Calculated properties

monoclinic BaZn$_{2}$ in C2/m / r2SCAN meta-GGA / λ$_{dip}$ (reflectance) 520 nm / reflectivity at the dip 51 %
hexagonal Ca$_{3}$Au$_{5}$ in P$\bar{6}$2m / r2SCAN meta-GGA / λ$_{dip}$ (reflectance) 580 nm / reflectivity at the dip 54 %
tetragonal Y$_{3}$Cu$_{2}$Ga in P4/mmm / r2SCAN meta-GGA / λ$_{dip}$ (reflectance) 460 nm / reflectivity at the dip 42 %
orthorhombic RhAuZn$_{4}$ in Immm / r2SCAN meta-GGA / λ$_{dip}$ (reflectance) 420 nm / reflectivity at the dip 43 %
rhombohedral Ni$_{3}$Au$_{2}$In$_{2}$ in R$\bar{3}$m / r2SCAN meta-GGA / λ$_{dip}$ (reflectance) 520 nm / reflectivity at the dip 42 %
PrAl2Si2 in P-3m1 / r2SCAN meta-GGA / λ$_{dip}$ (reflectance) 660 nm / reflectivity at the dip 43 %
trigonal Sc$_{2}$Ru$_{4}$Al$_{3}$ in P$\bar{3}$m1 / r2SCAN meta-GGA / λ$_{dip}$ (reflectance) 410 nm / reflectivity at the dip 44 %
tetragonal ordered ScSe$_{0.8}$S$_{0.2}$ in I4/m / r2SCAN meta-GGA / λ$_{dip}$ (reflectance) 430 nm / reflectivity at the dip 9 %